compound	symmetry	method	ΔEf [eV per atom]
cubic V6PdSi	Pm-3	r²SCAN	-0.30
cubic Ho4NiGa12	Im-3m	r²SCAN	-0.60
tetragonal K4CaUSi4O14	P-4n2	r²SCAN	-2.94
SrCuIrO6	C2	r²SCAN	-1.20